DFT results

Calculations on Pb₂PtCaO₆ (space group Cmmm) (at 7.5 GPa) with r²SCAN+SOC yield a mean atomic volume of 13 Å^3/atom. Calculations on AlZnBa (space group Cmcm) with r²SCAN+rVV10 yield a reflectivity at 450 nm of 49 %, a reflectivity at 550 nm of 50 %, a reflectivity at 633 nm of 55 % and a reflectivity at 650 nm of 55 %. With DD-r²SCANH, we obtain for Rb2NdAs5O15 (space group Cc) (remark: 4f levels left out) a DD-r2SCANH minimum direct gap minus fundamental gap of 0.07 eV. Calculations on Pt₁₂TaSc₃ (space group P4/mmm) with DFT-r2SCAN yield a Pt–Pt nearest-neighbor distance of 2.77 Å, a NN Sc–Pt separation of 2.77 Å and a NN Ta–Pt separation of 2.77 Å. Calculations on a two-dimensional (2D) nanosheet of ordered GaSe₀.₇₅S₀.₂₅ (space group Pmc2₁) (2 layers) with HSE06+D3 yield a cleavage energy of 0.2 J m⁻². With DFT-r2SCAN, we obtain for VPtS₂ (space group R3̄m) a V-site μ_spin magnitude (incl. SOC) of 0.56 μ_B. With HSE06 with spin–orbit coupling, we obtain for holes in Ca4SnS5 (space group I4) a Seebeck coefficient at 600 K and a carrier concentration of 1e+18 cm⁻³ of 651 uV/K, a Seebeck coefficient at 600 K and a carrier concentration of 1e+19 cm⁻³ of 452 uV/K, a Seebeck coefficient at 600 K and a carrier concentration of 1e+20 cm⁻³ of 253 uV/K and a Seebeck coefficient at 600 K and a carrier concentration of 1e+21 cm⁻³ of 44 uV/K. Calculations on Zn₃BeS₄ (space group I4̄2m) with DFT-r2SCAN yield a softest optical mode frequency at q = 0 (negative if unstable) of 104.7 cm-1. Calculations on Al₄Pt₃IrSr₂ (space group P4̄m2) with DFT-r2SCAN yield a ρa(300 K) of 21 micro-ohm cm and a resistivity parallel to c at 300 K of 32 micro-ohm cm. Calculations on monoclinic Ni₃Ta with optB88-vdW yield a Ni spin magnetic moment ms of 0.00 μ_B. Calculations on holes in Cd2GeAs4 (space group Pnma) with HSE06 with spin–orbit coupling yield a Seebeck coefficient at 300 K and a carrier concentration of 1e+18 cm⁻³ of 403 uV/K, a Seebeck coefficient at 300 K and a carrier concentration of 1e+19 cm⁻³ of 211 uV/K, a Seebeck coefficient at 300 K and a carrier concentration of 1e+20 cm⁻³ of 71 uV/K and a Seebeck coefficient at 300 K and a carrier concentration of 1e+21 cm⁻³ of 38 uV/K. With DFT-r2SCAN, we obtain for VMgGe (space group P4/nmm) (remark: The state that began with all its spins parallel has lost its moments, and lies 51 meV per spin above this order in r2SCAN, which is far less than parallel spins do in the model. So its spins don't follow the model, and none of these values can be relied on) a T_ord (mean field) of 325 K, a ΘCW of -610 K, a width of the magnon spectrum of 331 meV, a highest magnon speed of 130 km s⁻¹ and a slowest magnon speed of 67 km s⁻¹. Calculations on a silver vacancy in chalcopyrite silver aluminum diselenide (space group I4̄2d) (in the growth that favours it most) with r²SCAN with HSE06 band edges yield a defect formation energy E^f for a mid-gap Fermi level of -0.09 eV. With r²SCAN with spin–orbit coupling, we obtain for CuYSrTeS₂ (space group Cmcm) (remark: The undoped crystal's own electrons and holes change the coefficient by 10 μV/K or more up to 10¹⁸ per cm³ at 900 K, and the second set's often at heavier doping and lower temperature too. Those values hang on the gap, and on giving electrons and holes the same relaxation time. r2SCAN usually makes a gap too narrow. HSE06 gives these bands a gap of 1.42 eV) an undoped Seebeck coefficient at 600 K of 114 uV/K and an undoped Seebeck coefficient at 900 K of 56 uV/K. With HISS, we obtain for Ta₃TiMg₃N₈ (space group R3̄m) a density of states within about 0.4 eV of the Fermi energy of 0.145 states/eV per atom. With DFT-r2SCAN, we obtain for In₂Pt₂IrSc₅ (space group P4/mbm) a resistivity–mean free path product along the worst axis of 24.6 ×10⁻¹⁶ Ω m².